First-principles data

At the r²SCAN level, LiTi3N4 (Cmmm, #65) shows an interband contribution to ε2 at 0.5 eV of 3.4, an interband contribution to ε2 at 0.75 eV of 0.86, an interband contribution to ε2 at 1 eV of 0.61, an interband contribution to ε2 at 1.25 eV of 0.61, an interband contribution to ε2 at 1.5 eV of 0.99 and an interband contribution to ε2 at 2 eV of 6.4. According to r²SCAN, Ni2RhGa (P4/mmm, #123) has a nearest-neighbour Ni–Ni distance of 2.52 Å and a nearest-neighbour bond length d(Rh–Ga) of 2.52 Å. At the GGA-PBEsol level, MoZn8 (I4/mmm, #139) (on the lattice of MoPd8) shows a frequency of the lowest Γ-point optical mode (negative values denote imaginary frequencies) of 72.60 cm-1. At the r²SCAN level, Ni78Hf17Ca5 amorphous alloy (remark: a learned potential made the glass) shows a mass density (ρ) of 9.944 g/cm3 and a formation energy per atom of -0.194 eV per atom. At the r²SCAN level, the (112) facet of MoRhSi (Pnma, #62) shows a surface energy of 2.3 J/m^2. At the r²SCAN level, SrCo3As2 (P-1, #2) shows a volume per atom of 17 Å³ per atom. According to HSE06 + spin-orbit coupling, 3R-WSe2 (R3m) has a Seebeck coefficient Sa of the undoped material at 900 K of -4 uV/K and an intrinsic Scc(900 K) of -441 uV/K. According to r2SCAN + spin-orbit coupling, Y2CrAuC (P4/mmm, #123) has an orbital moment μL of C for spins parallel to the c axis of -0.002 Bohr magnetons, an orbital magnetic moment of chromium with spins along the a axis of -0.035 Bohr magnetons and an orbital magnetic moment of carbon with spins along the a axis of -0.001 Bohr magnetons. At the r²SCAN level, Pd6GeSb2 (P-62m, #189) shows a plasma energy ħω_p of 4.23 eV, a square root of the mean-square Fermi velocity of 4.67 ×10⁵ m/s, a resistivity–mean free path product (ρλ) of 16.3 ×10⁻¹⁶ Ω m², an ωp,min of 4.16 eV, a largest intraband plasma frequency of 4.36 eV and a ρλ product along the best axis of 16.1 ×10⁻¹⁶ Ω m². At the HSE level, AgCuCdSiSe4 (I-4, #82) (+3.6% uniaxial strain along [110], other dimensions held) (remark: without LO-TO splitting) shows a top zone-centre optical mode of 400 cm-1. At the r²SCAN level, ordered Rb1.5K0.5BeF4 (P-3m1, #164) shows a calculated E_gap of 7.4 eV. At the r²SCAN level, TiAl5 (Cmmm, #65) shows a real part of the dielectric constant at a wavelength of 633 nm of -1.5 and an Im(ε) at 633 nm of 32. According to r²SCAN, Ca4InO5 (I4/m, #87) has a shear modulus of 66 GPa and a modulus of elasticity in tension of 167 GPa. At the r²SCAN level, Ti9Si5Te2 (P21/c, #14) shows a weighted surface energy of the Wulff shape of 0.62 J/m^2, a fraction of the Wulff shape covered by the predominant {hkl} family of 76 %, a flatness of the equilibrium crystal shape of 5.72, an elongation of the Wulff polyhedron of 1.03, a Wadell sphericity of the Wulff polyhedron of 0.57 and an E_f of a 5 nm nanoparticle of -0.659 eV per atom. According to HSE, Lu6TeO12 (R-3) has a calculated E_gap of 4.5 eV. According to PET-OMat-S (machine-learned potential), ordered Mg0.2Cd0.2Hg0.6Te (R3m, #160) has a heat of formation of -0.4 eV per atom.